Calculated properties

With hybrid DFT (HSE06), we obtain for ZnCd3TeSe3 (space group Cm, #8) (remark: doubtful: it includes the strain energy of another functional's geometry) an enthalpy of mixing ΔH_mix from the I-42m end members Cd3ZnTe4 and Cd3ZnSe4 of 9.097 meV/atom.